* Ta2Ru5Ge (Pbam), 99Ru Mössbauer spectrum: DFT (r2SCAN) average Mössbauer isomer shift (IS) referenced to ruthenium metal -0.17 mm/s
* NiRu$_3$As$_8$ (P2/m), 99Ru Mössbauer parameters: DFT (r2SCAN) average Mössbauer isomer shift (IS) referenced to ruthenium metal -0.42 mm/s
* Nb$_2$Ru$_5$Si (Pbam), 99Ru Mössbauer parameters: DFT (r2SCAN) average Mössbauer isomer shift (IS) referenced to ruthenium metal -0.13 mm/s
* Ru$_5$Ir$_7$ (Cm), 99Ru Mössbauer parameters: DFT (r2SCAN) average Mössbauer isomer shift (IS) referenced to ruthenium metal -0.10 mm/s
* Ra4ZrRu3O12 (R-3m), 99Ru Mössbauer spectrum: DFT (r2SCAN) average Mössbauer isomer shift (IS) referenced to ruthenium metal -0.26 mm/s
* W2Ru5ZnB2 (P4/mbm), 99Ru Mössbauer spectrum: DFT (r2SCAN) average Mössbauer isomer shift (IS) referenced to ruthenium metal -0.20 mm/s
* V$_3$Ru$_4$Si (R$\bar{3}$m), 99Ru Mössbauer parameters: DFT (r2SCAN) average Mössbauer isomer shift (IS) referenced to ruthenium metal -0.11 mm/s
* HfTi$_2$Ru$_3$ (P4/mmm), 99Ru Mössbauer parameters: DFT (r2SCAN) average Mössbauer isomer shift (IS) referenced to ruthenium metal -0.01 mm/s